Computed values

* CdSbO3 (R3): DFT-r2SCAN magnetic moment 0.00 Bohr magnetons per atom
* chromous fluoride (CrF2) (P21/c): PBE+D3 (remark: D3 may have made this false; in its own antiferromagnetic order) magnetic moment 0.00 Bohr magnetons per atom
* RbCeNiS3 (Cmcm): r²SCAN+rVV10 magnetic moment 0.00 Bohr magnetons per atom
* HfTiC2 (R-3m): DFT-r2SCAN magnetic moment 0.00 Bohr magnetons per atom